At the DFT-r2SCAN level, AmLa6O12 (R-3) shows a magnitude of m_s(Am) with SOC of 3.07 Bohr magnetons.
At the r2SCAN+rVV10 level, K3PaPu2Te6 (C2/m) shows a magnitude of m_s(Pa) with SOC of 1.10 Bohr magnetons, a magnitude of m_s(Pu) with SOC of 5.04 Bohr magnetons and a total spin mag. moment incl. SO coupling of 11.62 μB per formula unit.
According to DFT-r2SCAN, HfMnMgS4 (Imma) has a magnitude of m_s(Mn) with SOC of 4.33 Bohr magnetons.
According to r2SCAN+U, Np3PbRb4O12 (Im-3m) has a magnitude of m_s(Np) with SOC of 0.91 Bohr magnetons.
At the DFT-r2SCAN level, PuS2O9 (P-1) shows a magnitude of m_s(Pu) with SOC of 1.47 Bohr magnetons.
At the DFT-r2SCAN level, Tl3Eu (Pm-3m) shows a magnitude of m_s(Eu) with SOC of 6.87 Bohr magnetons.
At the DFT-r2SCAN level, Cs2AgPu3O12 (R-3m) shows a magnitude of m_s(Pu) with SOC of 0.97 Bohr magnetons and a total spin mag. moment incl. SO coupling of 0.97 μB per formula unit.
At the r2SCAN+rVV10 level, PuPdBaSe3 (Cmcm) shows a magnitude of m_s(Pd) with SOC of 0.27 Bohr magnetons and a magnitude of m_s(Pu) with SOC of 4.25 Bohr magnetons.
According to r2SCAN+rVV10, LaPuNI2Br (C2/m) has a magnitude of m_s(Pu) with SOC of 4.00 Bohr magnetons.
At the r2SCAN+U+rVV10 level, MnWO4 (C2/c) shows a magnitude of m_s(Mn) with SOC of 4.19 Bohr magnetons.
According to r2SCAN+U, PuAc3K4O8 (R-3m) has a magnitude of m_s(Pu) with SOC of 4.31 Bohr magnetons and a total spin mag. moment incl. SO coupling of 4.86 μB per formula unit.
According to r2SCAN+U, UGaF6 (Fm-3m) has a magnitude of m_s(U) with SOC of 0.83 Bohr magnetons.